At the r²SCAN level, Ca2P2O7 (C2/m) shows a P 3p orbital occupancy per atom of 1.1, a VBM-referenced center of mass of the occupied P 3p partial DOS of -5.07 eV, an O 2p orbital occupancy per atom of 5.1 and a VBM-referenced center of mass of the occupied O 2p partial DOS of -2.58 eV.
According to r²SCAN, orthorhombic MoZrHf₂C₄ (No. 47) has a mass density of 10.25 g/cm3, an average nearest-neighbor distance ⟨dNN⟩ of 2.264 angstrom, a unit-cell parameter a of 3.231 angstrom, a lattice parameter b of 4.580 angstrom, a unit-cell parameter c of 6.484 angstrom and a mean bond length between the Hf site and its 6 nearest neighbours of 2.289 angstrom.
According to r²SCAN, Ba2YV3O11 (P21/c) has a cell volume per atom of 15.1 Å³ per atom.
According to r²SCAN, cubic ErRb₃F₆ (No. 225) has a m*_DOS (electrons) of 0.53 m0, a 300 K effective density of conduction-band states NC of 9.8e+18 cm^-3, an energy difference between the first and second conduction bands of 2.55 eV, a hole mass of 2.0 m0, a density-of-states mass md* for holes of 32 m0 and an effective density of states at the valence band edge at room temperature of 4.5e+21 cm^-3.